Computed values

At the HSE06 hybrid DFT level, a-Si–Al–O–N (27.9 at.% Si, 8.3 at.% Al, 54.9 at.% O and 8.9 at.% N) (remark: a learned potential made the glass) shows a calculated E_g including tail states of 4.936 eV.